First-principles data

fluorite-type Al2Cu
functional: DFT (LDA)
formation enthalpy: -0.22 eV/atom
experimental value: Al2Cu (I4/mcm): formation enthalpy -9.75 kcal/mol (298 K)

CaSn2 in R-3m
functional: rMS-RPBEl
remark: doubtful: it includes the strain energy of another functional's geometry
formation enthalpy: -0.46 eV/atom

Y4RuCu3 in P4/mmm
functional: DFT (r2SCAN)
formation enthalpy: -0.29 eV/atom

PtPdAgIn in Pmmm
functional: RPA@r2SCAN
formation enthalpy: -0.41 eV/atom

Al2Se2S in C2/m
functional: r2SCAN+rVV10
formation enthalpy: -1.03 eV/atom

Y5InN6 in P2/m
functional: PET-MAD-S 1.6 (machine-learned potential)
formation enthalpy: -1.67 eV/atom

Rb2AgRhH6 in P-3m1
functional: OFR2
formation enthalpy: -0.27 eV/atom

yttrium tungstate in P213
functional: DFT (r2SCAN)
formation enthalpy: -2.84 eV/atom
experimental value: Y2W3O12 (Pbcn): formation enthalpy -4740 kJ/mol, or -2.89 eV/atom